Simulation summary

With DFT-r2SCAN, we obtain for cubic Laves phase ScIr2 a states at the Fermi level per eV per atom of its element (Sc 3d) of 0.48 and a states at the Fermi level per eV per atom of its element (Ir 5d) of 0.59.
With DFT-r2SCAN, we obtain for SrPtGa3 (space group I4mm) a states at the Fermi level per eV per atom of its element (Sr 4d) of 0.39, a states at the Fermi level per eV per atom of its element (Pt 5d) of 0.26, a states at the Fermi level per eV per atom of its element (Ga 4s) of 0.055 and a states at the Fermi level per eV per atom of its element (Ga 4p) of 0.35.
Calculations on Dy4NiGa12 (space group Im-3m) with DFT-r2SCAN yield a states at the Fermi level per eV per atom of its element (Dy 5d) of 0.20, a states at the Fermi level per eV per atom of its element (Ni 3d) of 0.17, a states at the Fermi level per eV per atom of its element (Ga 4s) of 0.049 and a states at the Fermi level per eV per atom of its element (Ga 4p) of 0.10.
Calculations on La3IrGa3Sn2 (space group P-62m, no. 189) with DFT-r2SCAN yield a states at the Fermi level per eV per atom of its element (Sn 5p) of 0.13.